## tetragonal Y2Pd2Pb (space group P4/mbm)
r2SCAN results
average Bader volume per Y atom: 15.6 Å3
average Bader volume per Pd atom: 24.9 Å3
average Bader volume per Pb atom: 31.1 Å3

## tetragonal La5Sc4Si4 (space group I4/m)
r2SCAN results
product of resistivity and electron mean free path along the least favourable axis: 97.3 ×10⁻¹⁶ Ω m²

## rhombohedral AgIn4SbSe8 (space group R3m)
r2SCAN+rVV10 results
Ag RMS displacement per axis at 298 K: 0.164 Å
In RMS displacement per axis at 298 K: 0.144 Å
Sb RMS displacement per axis at 298 K: 0.140 Å
Se RMS displacement per axis at 298 K: 0.129 Å

## orthorhombic Bi2Cu2O5 (space group Pna2_1)
r2SCAN+rVV10 results
calculated band gap: 1.08 eV

## monoclinic Cu2Nb8O21 (space group C2/m)
r2SCAN results
static ε_r: 32.0

## orthorhombic ordered Cd0.5Zn0.5O (space group Pna2_1), Pr_Cd
HSE06 results
remark: 4f levels left out
(0/+) thermodynamic transition level above the valence band edge: 1.58 eV
(0/+) thermodynamic transition level below the conduction band edge: 0.02 eV

## orthorhombic KAgCr2O7 (space group Pnma)
r2SCAN shifted to the HSE06 gap results
refractive index n (λ → ∞): 2.26
electronic dielectric constant: 5.13
refractive index at a wavelength of 589 nm: 2.62
Δn (long-wavelength limit): 0.497
birefringence Δn at 589 nm: 1.068
direct absorption edge (α = 1 μm⁻¹): 2.50 eV

## TlMnAuCl6 (space group C2)
r2SCAN+U+rVV10 results
density-of-states mass of conduction electrons: 3.6 m_e
effective conduction band density of states (300 K): 1.7e+20 per cm³
gap to the next-higher conduction band in the same spin channel: 0.07 eV
effective mass of holes: 2.7 m_e
density of states effective mass of holes: 4.0 m_e
effective density of states in the valence band at 300 K: 2e+20 per cm³

## trigonal CuBi (space group P3)
LDA results
V/N: 22.1 A^3/atom

## hexagonal Rb3GdSc2O6 (space group P6_3/mcm)
r2SCAN results
formation enthalpy: -2.89 eV per atom

## tetragonal Ca5Au4Mg (space group P4/mmm), +2.4% strain along [001], no Poisson relaxation
r2SCAN results
near-Fermi-level density of states (DOS, window half-width ≈ 0.2 eV): 0.679 states/eV per atom
E_strained − E_unstrained: 2.238 meV per atom
uniaxial stress (+ tensile, − compressive): 1.184 GPa

## Sm3NiSi2 (space group Pnma), (101) surface
r2SCAN results
E_vac − E_F: 2.81 eV

## NaNdSeS (space group R3m)
r2SCAN+rVV10 results
remark: 4f levels left out
E_above_hull: 4 meV per atom
density ρ: 4.54 g/cm3

## Ba2Mg4Sn3Sb (space group P-4m2)
r2SCAN results
interband contribution to ε_2 at 0.5 eV: 11
interband contribution to ε_2 at 0.75 eV: 8.5
interband contribution to ε_2 at 1 eV: 4.9
interband contribution to ε_2 at 1.25 eV: 5.2
interband contribution to ε_2 at 1.5 eV: 8.6
interband contribution to ε_2 at 2 eV: 15

## monoclinic Y4NbN5 (space group C2/m)
r2SCAN, for the best-conducting or the mean polarisation results
energy of the first plasmon for the polarisation of highest conductivity or averaged over polarisations: 1.84 eV

## amorphous Se0.45As0.3Te0.25
r2SCAN+rVV10 results
remark: a learned potential made the glass
density ρ: 4.80 g/cm3

## rhombohedral La2YLuO6 (space group R3), V_O× (site 1 of 2), supercell size: 30 atoms
r2SCAN results
remark: doubtful: the cell isn't fully relaxed
calculated largest energy gap near the Fermi level: 2.773 eV
calculated occupied-unoccupied gap: 1.102 eV

## LaRuIrGa2 (space group I-4m2)
HSE06 results
calculated band gap: 0.00 eV

## tetragonal NbCuSi (space group I4/mmm)
r2SCAN results
incompressibility: 194 GPa

## monoclinic LaYGa2O6 (space group C2/c)
r2SCAN results
V/N: 14.0 A^3/atom

## orthorhombic Ta2NbAu (space group Cmmm)
r2SCAN results
interband contribution to ε_2 at 3 eV: 15
interband contribution to ε_2 at 5 eV: 14

## orthorhombic Lu(SeO3)Cl (space group Pnma)
r2SCAN results
stiffness coefficient c44: 24.6 GPa
stiffness coefficient c55: 42.7 GPa
stiffness coefficient c66: 7.6 GPa

## orthorhombic Co2Cu3Pd3 (space group Pmmm), (1,1) superlattice
PBEsol results
formation enthalpy: 0.07 eV per atom

## tetragonal NbP(103)/hexagonal CdSe(10-10) stack
r2SCAN+rVV10 results
shortest nearest-neighbor distance across the interface: 2.46 Å
dipole-induced potential shift at the interface: 0.0432 eV